Calculated properties

DFT (r2SCAN) run on paraelectric barium aluminate finished: magnetic moment = 0.00 μB per formula unit
DFT (r2SCAN) run on GaAuY [#62] finished: total magnetic moment = 0.00 μB/formula unit
DFT (r2SCAN) run on arsenic dioxide [#62] finished: magnetic moment per formula unit = 0.00 μB
DFT (r2SCAN) run on TaHf₄N₅ [#87] finished: total spin moment per formula unit = 0.00 μB
vdW-DF-cx run on bismuth antimonide [#107] finished: total spin moment = 0.00 μB per formula unit
DFT (r2SCAN) run on ZrBe2H [P-6m2] finished: net magnetic moment = 0.00 μB/formula unit
PBE+U run on CuCrO₅P [#15] finished: net magnetic moment per formula unit = 2.0 μB
r²SCAN+U run on NpFe₂K₂O₆ [#8] finished: total spin moment = 0.00 μB per formula unit
DFT-PBE run on Zr2Co21C6 [Fm-3m] (remark: another spin order may be lower) finished: total magnetic moment = 18.0 μB per formula unit
DFT-PBE run on CoSn [P6/mmm] finished: total magnetic moment = 0.00 μB/formula unit
hybrid DFT (HSE06) run on RaRuS₂O₈ [#147] finished: net magnetic moment per formula unit = 0.00 μB
PBE0-1/3 run on NdCsO₂ [#166] (remark: another spin order may be lower) finished: net magnetic moment per formula unit = 3.0 μB
DFT (r2SCAN) run on AlAuTi [#194] finished: magnetic moment per formula unit = 0.00 μB
hybrid DFT (HSE06) run on ScAuO₂ [#194] finished: total magnetic moment = 0.00 μB per formula unit
hybrid DFT (HSE06) run on Ni6AgSb [P-6m2] (remark: another spin order may be lower) finished: total magnetic moment per formula unit = 4.47 μB
hybrid DFT (HSE06) run on NiCo₃ [#187] (remark: doubtful: the run may have ended in a false, metastable or unconverged electronic or spin state) finished: total spin moment per formula unit = 6.15 μB
DFT (r2SCAN) run on FeCdNa₂F₇ [#74] finished: total magnetic moment = 0.00 μB per formula unit
HSE12 run on Mo2Co3Cu [P-6m2] (remark: another spin order may be lower) finished: net magnetic moment per formula unit = 7.37 μB
hybrid DFT (HSE06) run on magnesium phosphide [#115] finished: total spin moment = 0.00 μB/formula unit
DFT-PBE run on TaZr₃Se₆ [#182] finished: net magnetic moment = 0.00 μB per formula unit
r²SCAN+U run on MgMn₂Fe₂P₄O₁₆ [#6] finished: total magnetic moment per formula unit = 0.00 μB
DFT (r2SCAN) run on Ir2FeSi [P4/mmm] finished: total spin moment per formula unit = 0.00 μB
AM05 run on BaOsSbO6 [P312] (remark: another spin order may be lower) finished: total magnetic moment = 2.72 μB/formula unit
DFT (r2SCAN) run on K2CrMnF10 [Pmc21] (remark: another spin order may be lower) finished: magnetic moment = 5.00 μB/formula unit